Calculated properties

r²SCAN run on Ti3VMo in R3m finished: volume = 16 Å³/atom
r2SCAN with HSE06 band edges run on film of Zr5Si3 on GaAs(001) (remark: this method failed a lab check: a barrier's change between two contacts on one III–V crystal; this method failed a lab check: a barrier's change between two nitrides or other such compounds on Si or Ge) finished: ΦBn = 0.49 eV, ΦBp = 0.73 eV
r²SCAN run on Na2CeCuF8 (sodium cerium copper fluoride) in P-1 finished: E_form = -3.1 eV per atom
r2SCAN+SOC run on famatinite Cu3SbS4 in I-42m, Bi substituting for Sb, 1 in 4 finished: density of states within about 0.4 eV of the Fermi energy = 0.360 states/eV per atom
HSE run on ZnBe3Te4 (zinc beryllium telluride) in P-43m, temperature: 300 finished: phonon thermal conductivity along c at room temperature from Boltzmann transport calculations with the HSE06 hybrid functional = 25.66 W m⁻¹ K⁻¹
r2SCAN+rVV10 run on tetragonal NbP(001)/tetragonal TaP(001) interface, lattice match 2 finished: closest atomic contact across the interface = 2.73 Å
r²SCAN run on TiNb3Mn4 intermetallic in P4/mmm finished: mean ε2 over 800–2500 nm (interband only, no Drude term) = 19
r²SCAN run on Ag6In intermetallic in R-3 finished: mean ε2 over 800–2500 nm (interband only, no Drude term) = 28
r²SCAN run on BiCuMo2O8 (bismuth copper molybdenum oxide) in P1 finished: K/G = 2.04, longitudinal speed of sound = 4.76 km/s, S-wave velocity VS = 2.59 km/s, average elastic wave velocity vm = 2.89 km/s, Debye characteristic temperature = 365 K, minimum lattice contribution to the thermal conductivity = 0.99 W m⁻¹ K⁻¹
r²SCAN run on Mg4Ag2Zn2Ga intermetallic in P-1 finished: ε″ (interband, 3 eV) = 8.7, ε″ (interband, 5 eV) = 1.9
r²SCAN run on Th(SO4)(OH)2 in Pnma finished: electron effective mass = 36.00 m₀
r²SCAN run on Mn2Pd4Cu3 intermetallic in C2/m finished: EFG tensor eigenvalue Vzz for Mn = 1.67 ×10²¹ V/m², Mn-site field-gradient asymmetry parameter = 0.77, modulus of the manganese nuclear quadrupole coupling e²Qq/h = 13.3 MHz, Mn NQR frequency ν_NQR (highest line) = 3.66 MHz
r²SCAN run on YWN3 (yttrium tungsten nitride) in R3c finished: ε_elec from r2SCAN = 10.85
r2SCAN+rVV10 shifted to the HSE06 gap run on KLuTe2 (potassium lutetium telluride) in P6_3/mmc finished: RI at 589 nm (polarization ⊥ c) = 2.81, nc(589 nm) = 2.58
HSE run on Mo2ZrN (molybdenum zirconium nitride) in Cmmm, on the lattice of Hf2ZrN (remark: without LO-TO splitting) finished: highest Γ-point phonon frequency = 421 1/cm
r²SCAN run on Sr3Pd7Cu2 in R-3m finished: ⟨V_Bader⟩(Sr) = 17.9 Å³, ⟨V_Bader⟩(Pd) = 20.6 Å³, ⟨V_Bader⟩(Cu) = 13.9 Å³